As measured, AlAs (phase not stated) has a density of 3760 kg/m³ (4 K). As measured, AlAs (sphalerite, F-43m) has a cohesive energy of 172.35 kcal/mol (heat of atomization from formation and evaporation heats). At the r2SCAN+rVV10 level, AlAs (space group Pbam, no. 55) shows a calculated density of 3.65 g/cm³, a formation energy ΔEcp relative to the most competing phases of 45 meV atom⁻¹ and a cohesion energy of 3.97 eV atom⁻¹.

At the r2SCAN+rVV10 level, melt-quenched amorphous Hf0.5Ti0.32La0.18O1.91 (remark: a learned potential made the glass) shows a mass density (ρ) of 7.217 g/cm³, a Young's modulus of 128.732 GPa, a mean number of nearest neighbours around a cation of 6.299, a mean bond length ⟨d⟩ of 2.142 Å and an energy of formation ΔEf of -3.626 eV atom⁻¹.

According to r2SCAN meta-GGA, Sn3Pd4Sr2Sb (space group P-4m2, no. 115) has a calculated density of 7.64 g/cm³.

At the r2SCAN meta-GGA level, Ni3LaGe2 (space group P6_3/mmc, no. 194) shows a calculated density of 7.88 g/cm³, a formation energy ΔEcp relative to the most competing phases of 12 meV atom⁻¹, a cohesion energy of 4.84 eV atom⁻¹ and an electronic density of states at the Fermi level N(EF) of 0.58 per eV per atom.